DFT results

Q: What does PBE give for Al3N2As (space group P3m1, no. 156)?
A: The unit cell volume (Z = 1) is 83.54 Å³ and the volume per atom is 13.92 Å³.

Q: What does HSE06+D3(BJ) give for ordered In0.25Ga0.75SbSe (space group Cm, no. 8)?
A: The unit cell volume (24 atoms) is 684.7 Å³ and the volume per atom is 28.53 Å³.